Task: estimate the DFT (r2SCAN) result for ZrTi2 in Cmcm.
Answer: volume of the unit cell (Z = 4) 234.0 Å³ and volume per atom 19.50 Å³

Q: What does OFR2 give for K2PdNiH6 in P-3m1?
A: The volume of the unit cell (10 atoms) is 131.8 Å³.

Q: What does DFT (r2SCAN) give for Pd5AuBi in P4/mmm?
A: The volume of the unit cell (Z = 1) is 123.5 Å³ and the volume per atom is 17.65 Å³.

Q: What does DFT (r2SCAN) give for CoPt2Zn in P4mm?
A: The volume of the unit cell (Z = 1) is 55.19 Å³.

Q: What does DFT (PBEsol) give for TaNbC2 in P4/mmm?
A: The volume of the unit cell is 43.92 Å³ and the number of formula units Z is 1.

Task: estimate the DFT (PBEsol) result for Ge2Si in P21.
Answer: volume of the unit cell 234.6 Å³ and number of formula units Z 4

Task: estimate the r²SCAN+rVV10 result for Ag7Bi8As9 in P2_1/m.
Answer: volume of the unit cell (48 atoms) 1170 Å³

Task: estimate the HSE06+D3 result for Kr in Im-3m.
Answer: volume of the unit cell 112.6 Å³ and number of atoms in the cell 2